According to DFT-r2SCAN, Ca3Ru2Ge7 in Cmmm has an unscreened Drude plasma energy of 4.08 eV, a smallest eigenvalue of the unscreened plasma frequency tensor of 2.44 eV, an energy of the lowest plasmon mode of 15.87 eV, a Q_LSP (−ε′/ε″) at 633 nm of 0.18, a solar absorptance of an opaque sample of 41 % and a luminous transmittance of a 10 nm thick film of 33 %.
According to DFT-r2SCAN, SrNi6Ge4 in P-6m2, No. 187 has an unscreened Drude plasma energy of 3.07 eV, a smallest eigenvalue of the unscreened plasma frequency tensor of 2.61 eV, an energy of the lowest plasmon mode of 16.55 eV, a Q_LSP (−ε′/ε″) at 633 nm of 0.17, a solar absorptance of an opaque sample of 43 % and a luminous transmittance of a 10 nm thick film of 30 %.
According to DFT-r2SCAN, Ni6Sb2P in P-62m has an unscreened Drude plasma energy of 4.09 eV, a smallest eigenvalue of the unscreened plasma frequency tensor of 4.02 eV, an energy of the lowest plasmon mode of 18.54 eV, a Q_LSP (−ε′/ε″) at 633 nm of 0.17, a solar absorptance of an opaque sample of 41 % and a luminous transmittance of a 10 nm thick film of 23 %.
According to DFT-r2SCAN, Hf3Ir5 in Cmmm, No. 65 has an unscreened Drude plasma energy of 3.77 eV, a smallest eigenvalue of the unscreened plasma frequency tensor of 3.57 eV, an energy of the lowest plasmon mode of 14.25 eV, a solar absorptance of an opaque sample of 45 %, a luminous transmittance of a 10 nm thick film of 18 % and a width of the energy range where the principal components of Re ε differ in sign of 0.00 eV.
According to DFT-r2SCAN, PaCoP in P-3m1 has an unscreened Drude plasma energy of 2.08 eV, a smallest eigenvalue of the unscreened plasma frequency tensor of 1.85 eV, an energy of the lowest plasmon mode of 17.31 eV, a solar absorptance of an opaque sample of 47 %, a luminous transmittance of a 10 nm thick film of 20 % and a width of the energy range where the principal components of Re ε differ in sign of 0.00 eV.
According to DFT-r2SCAN, YPd9Ag2 in P4/mmm, No. 123 has an unscreened Drude plasma energy of 4.29 eV, a smallest eigenvalue of the unscreened plasma frequency tensor of 3.98 eV, an energy of the lowest plasmon mode of 8.07 eV, a Q_LSP (−ε′/ε″) at 633 nm of 0.47, a solar absorptance of an opaque sample of 35 % and a luminous transmittance of a 10 nm thick film of 28 %.
According to r2SCAN+rVV10, Cu2Sb2S5 in C2/m, No. 12 has an unscreened Drude plasma energy of 2.42 eV, a smallest eigenvalue of the unscreened plasma frequency tensor of 1.64 eV, an energy of the lowest plasmon mode of 18.64 eV, a solar absorptance of an opaque sample of 65 %, a luminous transmittance of a 10 nm thick film of 51 % and a width of the energy range where the principal components of Re ε differ in sign of 0.00 eV.
At the DFT-r2SCAN level, Ti3VN4 in Pm-3m, No. 221 shows an unscreened Drude plasma energy of 3.57 eV, an energy of the lowest plasmon mode of 12.38 eV, a Q_LSP (−ε′/ε″) at 633 nm of 0.82, a solar absorptance of an opaque sample of 36 %, a luminous transmittance of a 10 nm thick film of 43 % and a ⟨ε_2^inter⟩ (800–2500 nm) of 45.
At the DFT-r2SCAN level, Zr8Co2Pt in C2/m, No. 12 shows an unscreened Drude plasma energy of 2.25 eV, a smallest eigenvalue of the unscreened plasma frequency tensor of 2.07 eV, an energy of the lowest plasmon mode of 15.71 eV, a solar absorptance of an opaque sample of 41 %, a luminous transmittance of a 10 nm thick film of 20 % and a width of the energy range where the principal components of Re ε differ in sign of 0.00 eV.
At the DFT-r2SCAN level, BaAuSn2 in C2/c shows an unscreened Drude plasma energy of 3.28 eV, a smallest eigenvalue of the unscreened plasma frequency tensor of 2.69 eV, an energy of the lowest plasmon mode of 11.27 eV, a solar absorptance of an opaque sample of 45 %, a luminous transmittance of a 10 nm thick film of 23 % and a width of the energy range where the principal components of Re ε differ in sign of 0.00 eV.
At the DFT-r2SCAN level, Ta4Ir5 in I4/mmm, No. 139 shows an unscreened Drude plasma energy of 3.35 eV, a smallest eigenvalue of the unscreened plasma frequency tensor of 2.80 eV, an energy of the lowest plasmon mode of 9.90 eV, a solar absorptance of an opaque sample of 45 %, a luminous transmittance of a 10 nm thick film of 14 % and a width of the energy range where the principal components of Re ε differ in sign of 0.00 eV.
According to DFT-r2SCAN, SrLaAuSi3 in Fmmm, No. 69 has an unscreened Drude plasma energy of 2.95 eV, a smallest eigenvalue of the unscreened plasma frequency tensor of 2.46 eV, an energy of the lowest plasmon mode of 13.47 eV, a solar absorptance of an opaque sample of 54 %, a luminous transmittance of a 10 nm thick film of 24 % and a width of the energy range where the principal components of Re ε differ in sign of 0.00 eV.
According to r2SCAN+rVV10, RhGe2Te2Se2 in C2/m, No. 12 has an unscreened Drude plasma energy of 2.74 eV, a smallest eigenvalue of the unscreened plasma frequency tensor of 2.33 eV, an energy of the lowest plasmon mode of 18.44 eV, a solar absorptance of an opaque sample of 57 %, a luminous transmittance of a 10 nm thick film of 30 % and a width of the energy range where the principal components of Re ε differ in sign of 0.00 eV.
According to DFT-r2SCAN, WFe3Al2 in P4/mmm, No. 123 has an unscreened Drude plasma energy of 3.17 eV, a smallest eigenvalue of the unscreened plasma frequency tensor of 2.15 eV, an energy of the lowest plasmon mode of 21.41 eV, a solar absorptance of an opaque sample of 45 %, a luminous transmittance of a 10 nm thick film of 25 % and a width of the energy range where the principal components of Re ε differ in sign of 0.00 eV.
At the DFT-r2SCAN level, Sc4HfN5 in Immm shows an unscreened Drude plasma energy of 4.49 eV, a smallest eigenvalue of the unscreened plasma frequency tensor of 4.14 eV, an energy of the lowest plasmon mode of 1.66 eV, a width of the transparent region above the plasmon frequency of 0.97 eV, a solar absorptance of an opaque sample of 53 % and a luminous transmittance of a 10 nm thick film of 92 %.
At the DFT-r2SCAN level, Ca5PdPt4 in P4/mmm shows an unscreened Drude plasma energy of 3.61 eV, a smallest eigenvalue of the unscreened plasma frequency tensor of 3.39 eV, an energy of the lowest plasmon mode of 10.37 eV, a Q_LSP (−ε′/ε″) at 633 nm of 1.2, a solar absorptance of an opaque sample of 32 % and a luminous transmittance of a 10 nm thick film of 37 %.
At the DFT-r2SCAN level, Y7S8 in Fm-3m, No. 225 shows an unscreened Drude plasma energy of 4.48 eV, an energy of the lowest plasmon mode of 2.38 eV, a width of the transparent region above the plasmon frequency of 1.24 eV, a Q_LSP (−ε′/ε″) at 633 nm of 2.2, a solar absorptance of an opaque sample of 37 % and a luminous transmittance of a 10 nm thick film of 87 %.
At the DFT-r2SCAN level, La2Ni3AuSi4 in P-4m2, No. 115 shows an unscreened Drude plasma energy of 4.47 eV, a smallest eigenvalue of the unscreened plasma frequency tensor of 3.37 eV, an energy of the lowest plasmon mode of 15.42 eV, a solar absorptance of an opaque sample of 46 %, a luminous transmittance of a 10 nm thick film of 31 % and a width of the energy range where the principal components of Re ε differ in sign of 0.00 eV.
At the DFT-r2SCAN level, Ti4Co5Al in P4/mmm, No. 123 shows an unscreened Drude plasma energy of 3.83 eV, a smallest eigenvalue of the unscreened plasma frequency tensor of 3.21 eV, an energy of the lowest plasmon mode of 16.37 eV, a solar absorptance of an opaque sample of 49 %, a luminous transmittance of a 10 nm thick film of 19 % and a width of the energy range where the principal components of Re ε differ in sign of 0.00 eV.
According to DFT-r2SCAN, Ca2CuAu4Ga3 in P-4m2 has an unscreened Drude plasma energy of 5.61 eV, a smallest eigenvalue of the unscreened plasma frequency tensor of 4.72 eV, an energy of the lowest plasmon mode of 11.17 eV, a Q_LSP (−ε′/ε″) at 633 nm of 0.99, a solar absorptance of an opaque sample of 28 % and a luminous transmittance of a 10 nm thick film of 32 %.
At the DFT-r2SCAN level, Ca5Au4Ge in P4/mmm, No. 123 shows an unscreened Drude plasma energy of 5.66 eV, a smallest eigenvalue of the unscreened plasma frequency tensor of 3.93 eV, an energy of the lowest plasmon mode of 11.02 eV, a Q_LSP (−ε′/ε″) at 633 nm of 2.0, a solar absorptance of an opaque sample of 29 % and a luminous transmittance of a 10 nm thick film of 59 %.
At the DFT-r2SCAN level, Y3Mg3Zn2Al in P-62m, No. 189 shows an unscreened Drude plasma energy of 3.05 eV, a smallest eigenvalue of the unscreened plasma frequency tensor of 2.74 eV, an energy of the lowest plasmon mode of 12.39 eV, a Q_LSP (−ε′/ε″) at 633 nm of 0.32, a solar absorptance of an opaque sample of 38 % and a luminous transmittance of a 10 nm thick film of 24 %.
At the DFT-r2SCAN level, Ca2Au3Ga2 in C2/m, No. 12 shows an unscreened Drude plasma energy of 4.59 eV, a smallest eigenvalue of the unscreened plasma frequency tensor of 3.30 eV, an energy of the lowest plasmon mode of 12.00 eV, a Q_LSP (−ε′/ε″) at 633 nm of 0.51, a solar absorptance of an opaque sample of 36 % and a luminous transmittance of a 10 nm thick film of 27 %.
At the DFT-r2SCAN level, CoRhPd2As2 in P-4m2, No. 115 shows an unscreened Drude plasma energy of 2.90 eV, a smallest eigenvalue of the unscreened plasma frequency tensor of 2.47 eV, an energy of the lowest plasmon mode of 17.63 eV, a solar absorptance of an opaque sample of 46 %, a luminous transmittance of a 10 nm thick film of 25 % and a width of the energy range where the principal components of Re ε differ in sign of 0.00 eV.
At the DFT-r2SCAN level, CaPd2Ga in P63/mmc shows an unscreened Drude plasma energy of 6.09 eV, a smallest eigenvalue of the unscreened plasma frequency tensor of 4.70 eV, an energy of the lowest plasmon mode of 10.94 eV, a Q_LSP (−ε′/ε″) at 633 nm of 0.95, a solar absorptance of an opaque sample of 31 % and a luminous transmittance of a 10 nm thick film of 47 %.
According to DFT-r2SCAN, Ta4Sb in I4/m, No. 87 has an unscreened Drude plasma energy of 3.11 eV, a smallest eigenvalue of the unscreened plasma frequency tensor of 2.36 eV, an energy of the lowest plasmon mode of 20.91 eV, a solar absorptance of an opaque sample of 42 %, a luminous transmittance of a 10 nm thick film of 17 % and a width of the energy range where the principal components of Re ε differ in sign of 0.00 eV.
At the DFT-r2SCAN level, Sr2Mg6Al3 in P-62m, No. 189 shows an unscreened Drude plasma energy of 3.64 eV, a smallest eigenvalue of the unscreened plasma frequency tensor of 2.82 eV, an energy of the lowest plasmon mode of 11.02 eV, a Q_LSP (−ε′/ε″) at 633 nm of 0.43, a solar absorptance of an opaque sample of 33 % and a luminous transmittance of a 10 nm thick film of 27 %.
According to DFT-r2SCAN, Zr2Se2S in C2/m has an unscreened Drude plasma energy of 3.83 eV, a smallest eigenvalue of the unscreened plasma frequency tensor of 2.97 eV, an energy of the lowest plasmon mode of 19.49 eV, a solar absorptance of an opaque sample of 55 %, a luminous transmittance of a 10 nm thick film of 65 % and a width of the energy range where the principal components of Re ε differ in sign of 0.00 eV.
According to DFT-r2SCAN, Co3NiN in Pm-3m, No. 221 has an unscreened Drude plasma energy of 3.49 eV, an energy of the lowest plasmon mode of 12.86 eV, a Q_LSP (−ε′/ε″) at 633 nm of 0.00, a solar absorptance of an opaque sample of 45 %, a luminous transmittance of a 10 nm thick film of 25 % and a ⟨ε_2^inter⟩ (800–2500 nm) of 33.
At the DFT-r2SCAN level, LaMg10Zn2 in Fmmm shows an unscreened Drude plasma energy of 4.21 eV, a smallest eigenvalue of the unscreened plasma frequency tensor of 3.42 eV, an energy of the lowest plasmon mode of 11.12 eV, a Q_LSP (−ε′/ε″) at 633 nm of 1.0, a solar absorptance of an opaque sample of 24 % and a luminous transmittance of a 10 nm thick film of 20 %.
According to DFT-r2SCAN, MgAg2Au6 in C2/m, No. 12 has an unscreened Drude plasma energy of 7.91 eV, a smallest eigenvalue of the unscreened plasma frequency tensor of 7.84 eV, a Q_LSP (−ε′/ε″) at 633 nm of 3.0, a solar absorptance of an opaque sample of 19 %, a luminous transmittance of a 10 nm thick film of 47 % and a width of the energy range where the principal components of Re ε differ in sign of 0.00 eV.
According to DFT-r2SCAN, Hf2RhSi2 in P4/mbm has an unscreened Drude plasma energy of 2.37 eV, a smallest eigenvalue of the unscreened plasma frequency tensor of 1.66 eV, an energy of the lowest plasmon mode of 19.69 eV, a solar absorptance of an opaque sample of 50 %, a luminous transmittance of a 10 nm thick film of 21 % and a width of the energy range where the principal components of Re ε differ in sign of 0.03 eV.